{"formula": "Ir₈MgLa₃", "sg": "#160", "xc": "r2SCAN", "ΔE_hull [meV atom⁻¹]": 39, "cohesive energy (E_coh) [eV/atom]": 6.51, "density of states at the Fermi energy [per eV per atom]": 0.87, "band-structure Sommerfeld coefficient γ_band [mJ/(mol K²)]": 24.6, "mass density [g/cm³]": 14.81, "E_form (SOC) [eV/atom]": -0.635}